{"formula": "Re1 V4", "sg": "R-3m", "xc": "r2SCAN", "electrons per atom (filled shells, V 3d)": 4.0, "band centre from the Fermi level (filled shells, V 3d) [eV]": -1.53, "electrons per atom (filled shells, Re 5d)": 6.1, "band centre from the Fermi level (filled shells, Re 5d) [eV]": -2.68}
{"formula": "C49 HfSi2", "case": "P = 16 GPa", "xc": "AM05", "density of states within about 0.2 eV of the Fermi level [states/eV per atom]": 0.188}
{"formula": "IrBO3", "sg": "P63/m", "xc": "HSE06", "volume [Å³ per atom]": 10.6}
{"formula": "SbO(AsO4)", "sg": "P212121", "case": "(011) surface, ending in O over O, As and O, from the bulk band edges", "xc": "r2SCAN", "surface electron affinity [eV]": 6.06}
{"formula": "(110)-oriented Br4 I1 Tl5 surface", "sg": "I4/mmm", "case": "13.3 Å slab", "xc": "BEEF-vdW", "surface electron affinity [eV]": 2.83}
{"formula": "Co1 Fe1 Mo1 Si1", "sg": "F-43m", "xc": "BEEF-vdW", "lowest optical phonon at the zone centre (negative if imaginary) [cm⁻¹]": 220.7}
{"formula": "F6 Pb2 Zn1", "sg": "I4/mmm", "xc": "SevenNet-l3i5 (machine-learned potential)", "formation energy [eV per atom]": -2.36}
{"formula": "S1 Se3 Zn4", "sg": "R3m", "xc": "strained cells' levels (r²SCAN, without spin-orbit coupling)", "electrons' deformation potential [eV]": 6.4}